Mg2Ir2P (P4/mbm, no. 127) by DFT (r2SCAN) => ε′(633 nm) 7.4, absorptive part ε2 of the complex permittivity for 633 nm light 8.0
Ba2SrUO6 (P2_1/c, no. 14), absolute temperature 300 K by DFT (r2SCAN) => median mean free path of heat carriers 21 nm, median group velocity of heat-carrying phonons 2.3 km s⁻¹, median lifetime of heat-carrying phonons 8.9 ps
BiMg2O2(PO4) (Pnma, no. 62), (111) facet by DFT (r2SCAN) (remark: perhaps lowered by a distortion) => surface energy σ 1.0 J/m2
Ti2Se3 (C2/m) by DFT (r2SCAN) => Fermi-level DOS projected onto Ti 3d orbitals (per eV per Ti atom) 0.98, Fermi-level DOS projected onto Se 4p orbitals (per eV per Se atom) 0.10